Computed values

MACE-MPA-0+D3(BJ) (machine-learned potential) predicts that Sr3Ca5As4 (space group C2) (+1.12% shear strain between [010] and [001]) has a lowest optical phonon at the zone centre (negative if imaginary) of 45.35 cm⁻¹.
GGA-PBEsol gives Ge2O8TiZr (space group Imm2) a lowest optical phonon at the zone centre (negative if imaginary) of -55.79 cm⁻¹.
r²SCAN gives CdO5SiSn (space group C2/c) (at a pressure of 16 GPa) a lowest optical phonon at the zone centre (negative if imaginary) of 14.89 cm⁻¹.
PET-OMat-S (machine-learned potential) gives CoMoNbTi (space group P4mm) a lowest optical phonon at the zone centre (negative if imaginary) of 99.45 cm⁻¹.
PET-OMat-S (machine-learned potential) predicts that Co4CuSe8 (space group F-43m) has a lowest optical phonon at the zone centre (negative if imaginary) of 81.17 cm⁻¹.
PET-MAD-S 1.6 (machine-learned potential) predicts that Mo5Nb3 (space group Fmmm) has a lowest optical phonon at the zone centre (negative if imaginary) of 129.1 cm⁻¹.
GGA-PBEsol gives In5Ga3P8 (space group R3m) a lowest optical phonon at the zone centre (negative if imaginary) of 29.61 cm⁻¹, a mean lattice thermal conductivity at 300 K of 26.29 W/(m K), a lattice thermal conductivity across the c axis at 300 K of 28.72 W/(m K), a lattice thermal conductivity along the c axis at 300 K of 21.44 W/(m K) and a mean lattice thermal conductivity at 300 K with a single isotope of each element of 26.69 W/(m K).
SevenNet-l3i5 (machine-learned potential) gives GaLa2Te (space group Cmcm) a lowest optical phonon at the zone centre (negative if imaginary) of 26.66 cm⁻¹.
GAM gives Al3InN6Sc2 (space group P-3m1) a lowest optical phonon at the zone centre (negative if imaginary) of 83.87 cm⁻¹, a mean electronic relative permittivity of 8.208 and a long-wavelength refractive index (mean over directions) of 2.865.
GGA-PBEsol gives BiLa2O2PPd2 (space group P4mm) (at a pressure of 10 GPa) a lowest optical phonon at the zone centre (negative if imaginary) of 60.76 cm⁻¹.
GGA-PBEsol gives AlAs2Ga2P (space group I-4m2) (+2% uniaxial deformation along [100]) a lowest optical phonon at the zone centre (negative if imaginary) of 80.13 cm⁻¹.
LDA gives Ag2CdS2Se2Si (space group Fmm2) a lowest optical phonon at the zone centre (negative if imaginary) of 20.96 cm⁻¹.
GGA-PBEsol gives sodium hexafluorohafnate (space group P-31m) a lowest optical phonon at the zone centre (negative if imaginary) of 78.18 cm⁻¹, a mean electronic relative permittivity of 2.075, a long-wavelength refractive index (mean over directions) of 1.440 and a birefringence (extraordinary less ordinary index) of 0.006.
PET-MAD-S 1.6 (machine-learned potential) gives ordered Zn0.6Hg0.4Te (space group R3m) (same cell size and shape as Cd3Hg2Te5) a lowest optical phonon at the zone centre (negative if imaginary) of 20.83 cm⁻¹.
r²SCAN+D3(BJ) gives zirconium trisulfide (space group P21/m) a lowest optical phonon at the zone centre (negative if imaginary) of 83.35 cm⁻¹.
r²SCAN predicts that yttrium niobate (space group Cmcm) has a lowest optical phonon at the zone centre (negative if imaginary) of 104.3 cm⁻¹, a mean electronic relative permittivity of 3.425 and a long-wavelength refractive index (mean over directions) of 1.851.
LDA predicts that Ge2Se3 (space group R-3m) has a lowest optical phonon at the zone centre (negative if imaginary) of 57.86 cm⁻¹.
r²SCAN gives Cd2O8Zr3 (space group C2/m) (-2.4% uniaxial deformation along [001]) a lowest optical phonon at the zone centre (negative if imaginary) of 87.42 cm⁻¹, a mean electronic relative permittivity of 4.164 and a long-wavelength refractive index (mean over directions) of 2.041.
GGA-PBEsol predicts that ordered Rb0.8K0.2H (space group R-3m) (same cell size and shape as Cs4KH5) has a lowest optical phonon at the zone centre (negative if imaginary) of 27.14 cm⁻¹, a mean electronic relative permittivity of 2.832, a long-wavelength refractive index (mean over directions) of 1.683 and a birefringence (extraordinary less ordinary index) of 0.002.
MACE-MPA-0+D3(BJ) (machine-learned potential) predicts that AsCsNa2O4 (space group I-42m) has a lowest optical phonon at the zone centre (negative if imaginary) of 82.65 cm⁻¹.
r²SCAN predicts that CdF6Tl2Zn (space group P4/mmm) (+1.2% (001) biaxial strain) has a lowest optical phonon at the zone centre (negative if imaginary) of 21.84 cm⁻¹, a mean electronic relative permittivity of 3.123, a long-wavelength refractive index (mean over directions) of 1.767 and a birefringence (extraordinary less ordinary index) of 0.009.
GGA-PBEsol predicts that L12 CrPd3 (space group Pm-3m) (remark: not the ground state) has a lowest optical phonon at the zone centre (negative if imaginary) of 150.6 cm⁻¹.
r²SCAN+rVV10 predicts that S3Se3WZr2 (space group P3m1) has a lowest optical phonon at the zone centre (negative if imaginary) of 23.63 cm⁻¹.
r²SCAN predicts that ordered Mg0.25Zn0.75S (space group P-43m) (same cell size and shape as Zn3CdS4) (remark: doubtful: two programs disagree under PBEsol) has a lowest optical phonon at the zone centre (negative if imaginary) of 93.42 cm⁻¹.